Calculated properties

At the r2SCAN level, the Mössbauer hyperfine parameters of 99Ru in RuAl5 (space group No. 140) shows an isomer shift at Ru nuclei with respect to a metallic Ru absorber of -0.22 mm/s, a quadrupole coupling eQV_zz at the Ru site of 0.26 mm/s, a principal component of the electric field gradient at the ruthenium site of 3.37 ×10²¹ V/m² and an asymmetry parameter of the electric field gradient at Ru of 0.00. At the r²SCAN+rVV10 level, the Mössbauer hyperfine parameters of 99Ru in TlAg2RuCl6 (space group No. 148) shows an isomer shift at Ru nuclei with respect to a metallic Ru absorber of -0.64 mm/s, a quadrupole coupling eQV_zz at the Ru site of 1.37 mm/s, a principal component of the electric field gradient at the ruthenium site of 17.7 ×10²¹ V/m² and an asymmetry parameter of the electric field gradient at Ru of 0.10.